crystal & symmetry & case & functional & result \\
\hline
ordered Al$_{0.5}$Ga$_{0.5}$NbO$_{4}$ & Cm, #8 & under uniaxial strain of +1% in the [001] direction & GW (G0W0@r2SCAN) & computed smallest direct gap 5.837 eV \\
α-NaFeO2-type SrHfN$_{2}$ & - & -1% (0001) biaxial strain & HSEsol & computed smallest direct gap 1.721 eV \\
scheelite SrWO4 & I41/a & - & LDA & computed smallest direct gap 4.420 eV \\
Al$_{6}$Se$_{5}$S & P3m1, #156 & at a pressure of 0.5 GPa & TASK & computed smallest direct gap 3.376 eV \\
Rb$_{2}$NaInCl$_{4}$ & P2/m, #10 & - & LDA & computed smallest direct gap 3.040 eV \\
MgZnGa2Al2O8 & Imm2 & -1.5% biaxial strain in the (001) plane, other dimensions held & GW (G0W0@r2SCAN) & computed smallest direct gap 6.429 eV; median energy of the optical transitions 14.58 eV \\
GeSi2 & I-4m2 & -1% biaxial strain in the (001) plane & M11 & computed smallest direct gap 5.377 eV \\
C$_{12}$H$_{16}$Cl$_{4}$N$_{2}$O$_{6}$Pt & P$\bar{1}$, #2 & at a pressure of 4 GPa & HSE06+D3(BJ) & computed smallest direct gap 2.686 eV \\
La$_{2}$GeCl$_{2}$ & R$\bar{3}$m, #166 & +2.4% (0001) biaxial strain & r2SCAN+D3(BJ) & computed smallest direct gap 0.872 eV \\
C$_{4}$Br$_{4}$S$_{3}$ & P$\bar{1}$, #2 & using the C$_{4}$Cl$_{4}$S$_{3}$ cell parameters & rVV10 & computed smallest direct gap 1.053 eV \\
BaZrF$_{6}$ (barium fluorozirconate) & Fm$\bar{3}$m, #225 & - & r²SCAN & computed smallest direct gap 7.755 eV \\
F & I-43m & - & GLLB-SC & computed smallest direct gap 6.110 eV \\